Simulation summary

r2SCAN predicts that the (001) surface of ScHfSb (space group #129) (terminated by Sc over Sb) has a surface energy σ of 0.81 J/m2.
r2SCAN predicts that the (001) surface of TiFe2B4 (space group Immm) has a surface energy σ of 2.55 J/m2.
r2SCAN predicts that the (210) surface of LiCdAl3As4 (space group #215) has a surface energy σ of 0.90 J/m2.
HSE06 predicts that the (10-11) surface of Ca4Au2Ge (space group #166) (8.6-Å-thick slab) (remark: doubtful: it includes the strain energy of another functional's geometry) has a surface energy σ of 0.67 J/m2.
r2SCAN+rVV10 gives the (-111) surface of AuP10 (space group P-1) (ending in Au2P over 2 P) a surface energy σ of 0.25 J/m2.
r2SCAN gives the (10-10) surface of K2Pb3ThF12 (space group #174) a surface energy σ of 0.42 J/m2.
r2SCAN gives the (101) surface of ZrIr (space group #63) a surface energy σ of 1.87 J/m2.
r2SCAN gives the (11-1) surface of MgV2O6 (space group C2/c) (ending in O over V) a surface energy σ of 0.56 J/m2.